Computed values

| Compound | Space group | Case | Method | Remark | Result |
|---|---|---|---|---|---|
| Ge1 Ni1 Sc1 | Pnma | - | r2SCAN | - | incompressibility 133 GPa |
| Hf2 Mo1 Si2 Zr1 | Fmm2 | - | optB86b-vdW | - | atomic volume 17.4 A^3/atom |
| Ag1 Al1 Mg2 Te4 | I-42m | V(Te) | DD-RSH-CAM | - | E(2+/0) - E_VBM 1.29 eV; E_CBM - E(2+/0) 1.92 eV; acceptor ionization energy (0/-) 2.24 eV; E_CBM - E(0/-) 0.97 eV; E(-/2-) - E_VBM 2.75 eV; E_CBM - E(-/2-) 0.46 eV |
| Ba1 I8 Na6 | Fm-3m | - | r2SCAN | - | shear modulus 8 GPa; Young's modulus 21 GPa |
| polar orthorhombic HfO2 | Pca21 | Sr(Hf)-Ta(Hf) pair | r2SCAN | some electrons of Sr_Hf–Ta_Hf(-4) may be the host's own | metastable E(3-/4-) - E_VBM 4.51 eV |
| Bi1 Mg1 O5 V1 | P21/c | at 600 kelvin | r2SCAN | - | phonon frequency below which 50% of the heat is carried for a grain size of 100 nm 46 cm^-1; phonon frequency below which 90% of the heat is carried for a grain size of 100 nm 316 cm^-1 |
| Ag5 In1 Mg2 | Pbam | - | r2SCAN | - | first-neighbor distance r(Mg–Ag) 2.83 Å; Ag–Ag nearest-neighbor distance 2.90 Å; first-neighbor distance r(Ag–In) 2.90 Å |
| Na1 Po1 Se2(101) surface | I41/amd | 10.7 Å slab | LDA | - | near-Fermi-level density of states (DOS, window half-width ≈ 0.2 eV) 0.180 states/eV per atom |